Computed values

According to PBEsol, N incorporated on the O sublattice (N_O) (site 2 of 2) in dimagnesium silicate (space group P-3m1) (3.12% N) has a net spin magnetization integrated over the cell of 1 μ_B and a max. atomic spin moment ms of 0.490 μ_B.
At the rev-vdW-DF2 level, As incorporated on the S sublattice (As_S) (3-fold site) in PbZnS2 (space group R3m) (1 in 14) (remark: doubtful) shows a net spin magnetization integrated over the cell of 0.481 μ_B and a max. atomic spin moment ms of 0.123 μ_B.
At the HSE06 level, a neutral Ge vacancy defect (v_Ge) (next to 1 Ge and 3 Si) in ordered Si0.5Ge0.5 (space group Cm) (36-atom cell) shows a net spin magnetization integrated over the cell of 2 μ_B and a max. atomic spin moment ms of 0.210 μ_B.
According to HSE06, a neutral N vacancy defect (v_N) (site 5 of 8) in ordered Ge0.5Si2.5N4 (space group Pm) (28-atom cell) (remark: doubtful) has a net spin magnetization integrated over the cell of 0.000 μ_B and a max. atomic spin moment ms of 0.000 μ_B.